Formula, Space group, System, Functional, WF [eV]
ordered NiGe0.125Si0.875, "P-1, No. 2", "(01-1) face, outermost layer Ni, subsurface Si, Si and Ni", DFT-r2SCAN, 4.67
Au2Cd2Cs, "I4/mmm, No. 139", (001) face, r2SCAN+rVV10, 2.13
B2Mg2Rh5V, "P4/mbm, No. 127", "(110) face, outermost layer a half layer of V, subsurface MgRh2", DFT-r2SCAN, 4.23
CaTi2Ir2, I4/mmm, "(100) surface, 8.4 Å film", r2SCAN+SOC, 3.54
Cr3Si4, "I4/mmm, No. 139", "(110) face, outermost layer Cr3Si4, subsurface Cr3Si4", DFT-r2SCAN, 4.45
Cu5Sn, "Cmmm, No. 65", "(100) face, 7.6 Å film", vdW-DF3-opt2, 4.66
AlAu2Zr, "Pmmn, No. 59", (021) face, DFT-r2SCAN, 4.10
LuNiSn4, Cmmm, "(010) surface, ending in Lu over Sn", DFT-r2SCAN, 3.11